monoclinic ordered BaPt$_{3}$Ge$_{0.5}$Si$_{0.5}$ [C2/m]
functional: r2SCAN meta-GGA
energy above hull: 25 meV/atom
cohesive energy: 5.49 eV/atom
states at Fermi level: 0.26 per eV per atom
unenhanced Sommerfeld coefficient: 3.00 mJ/(mol K²)
density: 12.01 g/cm³
formation energy with spin-orbit coupling: -0.774 eV/atom

trigonal ordered Zr$_{1.5}$Ti$_{0.5}$CGa [P3m1]
functional: PBEsol+DMFT
electronic heat capacity coefficient γ: 3.384 mJ/(mol K²)